Crystal  Space group  Method  Result  measured
LiAuSe  Cmcm  r²SCAN+rVV10  D_calc 7.21 g/cm³; E_hull (compound itself excluded from the hull) 96 meV per atom; E_coh 3.36 eV atom⁻¹  -
aragonite-type EuCO3  -  DFT (r2SCAN)  D_calc 5.50 g/cm³; E_hull (compound itself excluded from the hull) -33 meV per atom; E_coh 6.04 eV atom⁻¹  -
NaRa2OsO6  R-3m  DFT (r2SCAN)  D_calc 8.36 g/cm³; E_hull (compound itself excluded from the hull) 50 meV per atom; E_coh 5.03 eV atom⁻¹; electronic density of states at the Fermi level N(EF) 0.22 per eV per atom  -
Ni3MnO4  I4/mmm  r²SCAN+U  D_calc 6.38 g/cm³; E_hull (compound itself excluded from the hull) 25 meV per atom  -
CuNiO2  C2/m  r²SCAN+U  D_calc 6.65 g/cm³; E_hull (compound itself excluded from the hull) 26 meV per atom  -
TiPt3  I4/mmm  DFT (r2SCAN)  D_calc 17.42 g/cm³; E_coh 6.34 eV atom⁻¹; electronic density of states at the Fermi level N(EF) 0.42 per eV per atom  -
LiLuO2  R-3m  DFT (r2SCAN)  D_calc 7.72 g/cm³; E_hull (compound itself excluded from the hull) 76 meV per atom; E_coh 6.00 eV atom⁻¹  -
Mn2InAsTe  I4mm  DFT (r2SCAN)  D_calc 5.41 g/cm³; E_coh 3.16 eV atom⁻¹  -
Ni3GaBi2  R-3m  DFT (r2SCAN)  D_calc 10.87 g/cm³; E_hull (compound itself excluded from the hull) 138 meV per atom; E_coh 3.61 eV atom⁻¹; electronic density of states at the Fermi level N(EF) 0.52 per eV per atom  -
HPO3  C2221  r²SCAN+D4  D_calc 2.47 g/cm³  HPO3 (amorphous): density = 2.18 g/cm³ (83 K, gas volumetry)
NaCoF3  R-3c  r²SCAN+U  D_calc 3.84 g/cm³; E_hull (compound itself excluded from the hull) 20 meV per atom  -
Hf2Zr3PbSb3  Cmcm  r²SCAN+rVV10  D_calc 10.09 g/cm³; E_coh 5.38 eV atom⁻¹; electronic density of states at the Fermi level N(EF) 0.57 per eV per atom  -
Th(AsO4)Cl  C2/m  DFT (r2SCAN)  D_calc 5.60 g/cm³; E_hull (compound itself excluded from the hull) -57 meV per atom; E_coh 5.60 eV atom⁻¹  -
TiMo  Imma  DFT (r2SCAN)  D_calc 7.48 g/cm³; E_coh 5.27 eV atom⁻¹; electronic density of states at the Fermi level N(EF) 1.11 per eV per atom  -
MoN  P63/mmc  DFT (r2SCAN)  D_calc 9.05 g/cm³; E_coh 5.52 eV atom⁻¹; electronic density of states at the Fermi level N(EF) 0.73 per eV per atom  MoN (hexagonal): density = 9.18 g/cm³ (theoretical density)
Hg4CdS5  C2  DFT (r2SCAN)  D_calc 7.17 g/cm³; E_hull (compound itself excluded from the hull) 25 meV per atom; E_coh 2.10 eV atom⁻¹  -
Mn(OH)3·H2O  P21  r²SCAN+U+rVV10  D_calc 2.83 g/cm³; E_hull (compound itself excluded from the hull) 37 meV per atom  -
RbBi2  Fd-3m  DFT (PBEsol)  D_calc 7.818 g/cm³; average nearest-neighbor distance ⟨dNN⟩ 3.549 angstrom; unit cell dimension a 9.493 angstrom; avg. NN distance at the Rb site (16 neighbors) 3.979 angstrom  a = 9.609 Å (C15)
anatase TiO2  I41/amd  DFT (r2SCAN)  D_calc 3.88 g/cm³; E_coh 6.78 eV atom⁻¹  density = 3.87 g/cm³ (anatase), cohesive energy = 6.5625 eV per atom (anatase, 0 K)
La2Te3  R-3m  DFT (PBE)  D_calc 5.15 g/cm³; E_hull (compound itself excluded from the hull) 118 meV per atom; E_coh 4.64 eV atom⁻¹  La2Te3 (I-43d): cohesive energy = 4.76 eV per atom (heats of formation); La2Te3 (Th3P4-defect structure, I-43d): density = 6.6 g/cm³
EuScAl2O6  Pmc21  DFT (r2SCAN)  D_calc 5.82 g/cm³; E_hull (compound itself excluded from the hull) 57 meV per atom; E_coh 6.43 eV atom⁻¹  -
HgIr2S4  Fd-3m  DFT (r2SCAN)  D_calc 8.82 g/cm³; E_hull (compound itself excluded from the hull) -3 meV per atom; E_coh 4.26 eV atom⁻¹  -
K3Mn2F9  R3m  r²SCAN+U  D_calc 3.02 g/cm³; E_hull (compound itself excluded from the hull) 95 meV per atom  -
NiPtBe2  Fm-3m  DFT (r2SCAN)  D_calc 11.21 g/cm³; E_hull (compound itself excluded from the hull) -38 meV per atom; E_coh 5.13 eV atom⁻¹; electronic density of states at the Fermi level N(EF) 0.36 per eV per atom  -